Simulation summary

Q: What does LDA give for BaLaFeTaO6 (I-4) (remark: another spin order may be lower)?
A: The net magnetisation per formula unit is 4.0 Bohr magnetons.

Task: estimate the r²SCAN result for KMn2(CN2)N (P4/mmm).
Answer: net magnetisation per formula unit 0.00 Bohr magnetons

Task: estimate the r²SCAN result for Co3RuBe4 (Fmm2) (remark: the magnetic order is undecided).
Answer: net magnetisation per formula unit 3.8 Bohr magnetons

Task: estimate the HSE06 result for BaV₈O₁₆ (P1̄).
Answer: net magnetisation per formula unit 10.0 Bohr magnetons

Task: estimate the r2SCAN+rVV10 result for Cd5SeS4 (R3m).
Answer: net magnetisation per formula unit 0.00 Bohr magnetons

Q: What does r²SCAN give for MnFe₅Al₄ (P4/mmm) (remark: another spin order may be lower)?
A: The net magnetisation per formula unit is 8.87 Bohr magnetons.

Task: estimate the LDA result for CeHg₃ (P6₃/mmc) (remark: other calculations of this phase find no net moment).
Answer: net magnetisation per formula unit 0.77 Bohr magnetons

Q: What does r2SCAN+rVV10 give for CaAs3 (P-1)?
A: The net magnetisation per formula unit is 0.00 Bohr magnetons.